Within r²SCAN+rVV10, triclinic HgI6In2Na2 (P-1) is found to have an average Bader charge of Na of 0.88 e, an average Bader charge of Hg of -0.03 e, an average Bader charge of In of 0.91 e and an average Bader charge of I of -0.59 e.
orthorhombic Al12CoCr (Amm2) was studied in DFT (r2SCAN), where its average Bader charge of Co equals -4.47 e and its average Bader charge of Al equals 0.63 e.
monoclinic La2NiO6Ti (P21/c) was studied in r²SCAN+U, where its average Bader charge of La equals 2.16 e, its average Bader charge of Ni equals 1.33 e, its average Bader charge of Ti equals 2.34 e and its average Bader charge of O equals -1.33 e.
Within r²SCAN+U, orthorhombic Ba2MoO4 (Immm) is found to have an average Bader charge of Ba of 1.54 e, an average Bader charge of Mo of 2.27 e and an average Bader charge of O of -1.34 e.
tetragonal CoPd9Pt2 (P4/mmm) was studied in DFT (r2SCAN), where its average Bader charge of Co equals 0.61 e, its average Bader charge of Pd equals -0.02 e and its average Bader charge of Pt equals -0.23 e.
rhombohedral Ag4Al2Zn (R-3m) was studied in DFT (r2SCAN), where its average Bader charge of Ag equals -0.70 e, its average Bader charge of Zn equals 0.27 e and its average Bader charge of Al equals 1.27 e.
tetragonal Au4Mg3Ni (P4/mmm) was studied in DFT (r2SCAN), where its average Bader charge of Mg equals 1.62 e, its average Bader charge of Ni equals 0.24 e and its average Bader charge of Au equals -1.28 e.
orthorhombic GaIn3La2 (Fmmm) was studied in DFT (r2SCAN), where its average Bader charge of La equals 1.45 e, its average Bader charge of In equals -0.73 e and its average Bader charge of Ga equals -0.71 e.
Within DFT (r2SCAN), orthorhombic AuPdZr2 (Pmc21) is found to have an average Bader charge of Zr of 1.64 e, an average Bader charge of Pd of -1.53 e and an average Bader charge of Au of -1.75 e.
tetragonal GaMgSn (I4mm) was studied in DFT (r2SCAN), where its average Bader charge of Mg equals 1.45 e, its average Bader charge of Ga equals -0.81 e and its average Bader charge of Sn equals -0.63 e.
Within DFT (r2SCAN), orthorhombic LaMn2NP (Cmcm) is found to have an average Bader charge of La of 1.70 e, an average Bader charge of Mn of 0.76 e, an average Bader charge of P of -1.54 e and an average Bader charge of N of -1.69 e.
Ba2GeO4 (Pna21) was studied in DFT (r2SCAN), where its average Bader charge of Ba equals 1.60 e, its average Bader charge of Ge equals 2.35 e and its average Bader charge of O equals -1.39 e.
monoclinic Cs2O5Rb2Sb2 (Cm) was studied in r²SCAN+rVV10, where its average Bader charge of Cs equals 0.82 e, its average Bader charge of Rb equals 0.85 e, its average Bader charge of Sb equals 1.68 e and its average Bader charge of O equals -1.34 e.
hexagonal CuMg14Y (P-6m2) was studied in DFT (r2SCAN), where its average Bader charge of Cu equals -2.16 e.
monoclinic Ge13PSi17Zn (Pm) was studied in DFT (r2SCAN), where its average Bader charge of Zn equals 0.37 e, its average Bader charge of Ge equals -0.19 e, its average Bader charge of Si equals 0.18 e and its average Bader charge of P equals -1.00 e.
monoclinic GaZnZr2 (P21/m) was studied in DFT (r2SCAN), where its average Bader charge of Zr equals 1.20 e, its average Bader charge of Zn equals -1.06 e and its average Bader charge of Ga equals -1.35 e.